First-principles data

* monoclinic HfO2 (P21/c), F on O's site next to S on O's site: PBE0 (remark: a level of F_O–S_O may be missing) binding energy (positive if they attract) (F_O(+1) + S_O(+2) → F_O–S_O(+3)) -0.12 eV, binding energy (positive if they attract) (F_O(+1) + S_O(0) → F_O–S_O(+1)) 0.29 eV, binding energy (positive if they attract) (F_O(0) + S_O(-1) → F_O–S_O(-1)) 0.72 eV